DFT results

Q: What does PET-OMAD-S (machine-learned potential) give for rhombohedral ZnLi4N2 (R-3m)?
A: The volume of the unit cell (hexagonal axes, Z = 3) is 212.7 Å³.

Task: estimate the r2SCAN+rVV10 result for tetragonal Zn3Cu2S4 (P4_12_12).
Answer: unit cell volume (Z = 4) 640.1 Å³